Computed values

formula; space group; case; functional; remark; result
CaNiPd; #74; -; r2SCAN meta-GGA; -; "elastic constant C44 46.5 GPa; elastic constant C55 55.3 GPa; elastic constant C66 35.5 GPa"
PtSn3S8; #166; T/K = 600; r²SCAN+rVV10; -; "50% quantile of the κ_L-weighted phonon frequency distribution for a 100 nm grain size 64 cm-1; 90% quantile of the κ_L-weighted phonon frequency distribution for a 100 nm grain size 131 cm-1"
Pb3SnSSe3; #8; (010) facet, slab thickness = 8.5 Å; r2SCAN meta-GGA; -; surface electron affinity χ 3.32 eV
BaFe(BO3)2; P-1; -; r²SCAN+U; -; net spin moment 0.00 μB/atom
Fe3N; #20; -; r2SCAN meta-GGA; -; "CIELAB lightness L* 79; redness (a*) -1; CIE b* 4; C* (CIELAB color) 4"
Sb4S2SeTe3; Cm; sheet, 1 layer; PET-OMat-S+D3(BJ) (machine-learned potential); doubtful; cleavage energy 0.40 J m⁻²
Zr4RuPd; #65; -; r2SCAN meta-GGA; -; "Zr 4d electron count per atom (filled states) 3.0; E_F-referenced center of mass of the occupied Zr 4d partial DOS -1.65 eV; Ru 4d electron count per atom (filled states) 7.4; E_F-referenced center of mass of the occupied Ru 4d partial DOS -2.28 eV; Pd 4d electron count per atom (filled states) 9.2; E_F-referenced center of mass of the occupied Pd 4d partial DOS -3.86 eV"
SrAg2O4; #88; -; r2SCAN meta-GGA; -; "wavenumber ν̃ of the most intense IR line 591 cm-1; integrated intensity of the strongest infrared absorption band 1142 km/mol; infrared intensity sum 3032 km/mol; highest polar longitudinal optical phonon frequency 646 cm-1"
Ga2AsP(001) covered by Ba; -; -; r2SCAN meta-GGA; -; interfacial energy γ -1.76 J m⁻²
YHf2N3; #164; uniaxial [0001] strain of -2%; DFT (PBEsol); -; lowest zone-centre optic mode frequency (negative when imaginary) 107.4 cm-1
Sr2InSi; #38; -; PET-OMAD-S (machine-learned potential); -; bulk modulus B_0 34 GPa
Hf3NiSi3; #12; substitutional Ge impurity at the Si site (Ge_Si) (next to 7 Hf, 1 Ni and 1 Si), sublattice concentration 1/18; SCAN+rVV10; doubtful: it includes the strain energy of another functional's geometry; substitution energy E_sub 0.22 eV
AgPb2As3; Cc; -; HSEsol; -; theoretical electronic band gap 0.00 eV
Ca7Mg2N6; #12; -; r2SCAN meta-GGA; -; "G-modulus 45.9 GPa; modulus of elasticity 116 GPa; ν 0.26; mass density 2.82 g/cc; modulus of hydrostatic compression 79.6 GPa; elastic anisotropy (universal index) 1.3"
SrLi2; #191; -; DFT-LDA; -; volume 30.6 Å³/atom
FePd2Cu; #123; -; DFT (PBEsol); -; formation energy from the elements -0.08 eV atom⁻¹
Ti4PdN2; #63; -; r2SCAN meta-GGA; -; "average Ti Bader charge 1.43 e; average Pd Bader charge -1.91 e; average N Bader charge -1.90 e"
ScTaO4(11-1)/K2PaF7(001) junction; -; -; r²SCAN+rVV10 with HSE06 band edges; -; "valence band offset of ScTaO4 with respect to K2PaF7 1.80 eV; conduction band offset of ScTaO4 with respect to K2PaF7 1.67 eV"
KTlBiH; P3m1; -; r2SCAN meta-GGA; -; theoretical electronic band gap 0.00 eV
Y7Co3; #4; -; r2SCAN meta-GGA; -; "average Y Bader charge 1.04 e; average Co Bader charge -2.43 e"
Ba2CoB6O12; #148; -; HSE06 hybrid DFT; -; theoretical electronic band gap 4.94 eV
Bi3IrO7; P-1; neutral O vacancy, site 2i at 0.47 0.36 0.17, O-rich; r2SCAN meta-GGA; -; ΔE_f 1.88 eV
KPt2F11; #72; -; r2SCAN meta-GGA; -; net spin moment 0.14 μB/atom
SrRh6SiSb3; P-6m2; -; r2SCAN meta-GGA; -; "CIELAB lightness L* 77; redness (a*) 0.00; CIE b* -2; C* (CIELAB color) 2"